{"compound": "orthorhombic Nb-Pd compound NbPd₂", "space_group": "Immm", "method": "r²SCAN", "volume of the conventional unit cell [Å³]": 93.45, "number of formula units Z": 2}
{"compound": "trigonal Nb₆Mn₆BeSi₃BP", "space_group": "P3", "method": "r²SCAN", "cell volume [Å³]": 244.8, "number of formula units Z": 1, "volume per atom [Å³]": 13.60}
{"compound": "monoclinic Pd₃IrPt₂Ge₃ (palladium iridium platinum germanide)", "space_group": "Pm", "method": "vdW-DF-C09", "unit cell volume (9 atoms) [Å³]": 137.1}
{"compound": "orthorhombic K₂TlVO₄ (potassium thallium vanadium oxide)", "space_group": "Ccc2", "method": "r²SCAN", "unit cell volume [Å³]": 582.7, "number of formula units Z": 4}
{"compound": "orthorhombic Fe-Co-Ni compound Fe₂CoNi₅", "space_group": "Cmmm", "method": "MEAM (force field)", "cell volume (16 atoms) [Å³]": 179.9, "volume per atom [Å³]": 11.24}
{"compound": "YbVO4", "space_group": "I41/amd", "method": "PBE+U", "unit cell volume (24 atoms) [Å³]": 321.6, "volume per atom [Å³]": 13.40}
{"compound": "trigonal Mg-La-Cu-Zn compound MgLaCu₂Zn₂", "space_group": "P-3m1", "method": "rev-vdW-DF2", "volume of the conventional unit cell [Å³]": 111.9, "number of atoms in the cell": 6, "volume per atom [Å³]": 18.65}
{"compound": "NaAlMo2O8", "space_group": "P-3m1", "method": "LC-ωPBE", "unit cell volume [Å³]": 168.5, "number of formula units Z": 1}
{"compound": "orthorhombic WMoN₂ (tungsten molybdenum nitride)", "space_group": "Pmm2", "method": "PET-OMAD-S (machine-learned potential)", "unit cell volume [Å³]": 80.00, "number of formula units Z": 2, "volume per atom [Å³]": 10.00}
{"compound": "Y3P", "space_group": "Pnma", "method": "r²SCAN", "unit cell volume (Z = 4) [Å³]": 427.0}
{"compound": "tetragonal Ir-Cu-Ga compound IrCuGa₄", "space_group": "P4/mmm", "method": "vdW-DF-cx", "volume of the conventional unit cell [Å³]": 101.2, "number of formula units Z": 1, "volume per atom [Å³]": 16.86}
{"compound": "cubic Ba₃Mg₅Ge₄ (barium magnesium germanide)", "space_group": "P-43m", "method": "PBEsol", "unit cell volume [Å³]": 349.7, "number of atoms in the cell": 12, "volume per atom [Å³]": 29.14}